Calculated properties

## SiGe7 (Amm2)
Tersoff (force field) results
volume of the conventional unit cell (16 atoms): 356.4 Å³

## barium titanium oxide (Amm2)
PBEsol results
volume of the conventional unit cell: 128.5 Å³
number of atoms in the cell: 10
volume per atom: 12.85 Å³

## S1 Se5 W3 (Cm)
GFN1-xTB (tight binding) results
remark: doubtful: it relaxed to a cell whose proportions differ from the given one's by over 8%
volume of the conventional unit cell: 331.5 Å³
number of atoms in the cell: 18
volume per atom: 18.42 Å³

## Ir2 Ni1 (Cmcm)
MACE-MPA-0 (machine-learned potential) results
volume of the conventional unit cell (12 atoms): 161.4 Å³
volume per atom: 13.45 Å³

## C17H13BF4N2O3 (P-1)
r2SCAN+rVV10 results
volume of the conventional unit cell: 745.6 Å³
number of atoms in the cell: 80

## Co1 O6 Sb1 Ti1 (P4_2nm)
PBE+U results
volume of the conventional unit cell (Z = 2): 198.7 Å³

## Al1 Li1 Ni2 (Fm-3m)
r²SCAN results
volume of the conventional unit cell: 178.2 Å³
number of atoms in the cell: 16
volume per atom: 11.14 Å³

## Pd1 Si1 Zr1 (P-62m)
PBEsol results
volume of the conventional unit cell (9 atoms): 145.2 Å³

## Fe4 Rh5 Sb1 (C2/m)
PBE results
volume of the conventional unit cell (20 atoms): 284.0 Å³

## Mo1 Nb1 (Cmmm)
LAK results
volume of the conventional unit cell: 70.52 Å³
number of atoms in the cell: 4

## Mg5 Se3 Te3 Zn1 (P3m1)
PET-MAD-S 1.6 (machine-learned potential) results
volume of the conventional unit cell (12 atoms): 349.3 Å³

## Fe1 Ga10 Y3 (Pmmm)
PBE results
volume of the conventional unit cell: 270.8 Å³
number of formula units Z: 1